First-principles data

| Compound | Space group | System | Theory | Result |
|---|---|---|---|---|
| YScSe2 (yttrium scandium selenide) | P-3m1, No. 164 | - | HSE03 | near-Fermi-level density of states (DOS, window half-width ≈ 0.4 eV) 0.505 states/eV per atom |
| InB2N2P | P3m1 | - | BEEF-vdW | near-Fermi-level density of states (DOS, window half-width ≈ 0.4 eV) 0.050 states/eV per atom |
| TaSi2 (tantalum silicide) | Fddd, No. 70 | - | r2SCAN+D3(BJ)+SOC | near-Fermi-level density of states (DOS, window half-width ≈ 0.4 eV) 0.258 states/eV per atom |
| CoO2 | - | Ni substituting for Co in a sheet, 1 in 12 | r2SCAN+rVV10 | near-Fermi-level density of states (DOS, window half-width ≈ 0.4 eV) 0.582 states/eV per atom; spin polarization near the Fermi level -93.00 %; total spin magnetic moment of the cell 11 μB; highest spin moment of any atom 0.739 μB |
| FeIr3 intermetallic | P4/mmm, No. 123 | +3.6% (110) biaxial strain | DFT (LDA) | near-Fermi-level density of states (DOS, window half-width ≈ 0.4 eV) 1.154 states/eV per atom; highest spin moment of any atom 2.528 μB |
| MgCu5 intermetallic | F-43m, No. 216 | neutral v_Cu (6-fold site), 48-atom simulation cell | DFT (LDA) | near-Fermi-level density of states (DOS, window half-width ≈ 0.4 eV) 0.347 states/eV per atom |
| La4 P1 Sn1 Te2 | P2/m, No. 10 | neutral P_Te (site 2 of 2), 32-atom simulation cell | r2SCAN+SOC | near-Fermi-level density of states (DOS, window half-width ≈ 0.4 eV) 0.320 states/eV per atom |
| SrCaZn2Si2 (strontium calcium zinc silicide) | P-3m1, No. 164 | neutral v_Ca, 24-atom simulation cell | DFT-r2SCAN | near-Fermi-level density of states (DOS, window half-width ≈ 0.4 eV) 0.370 states/eV per atom |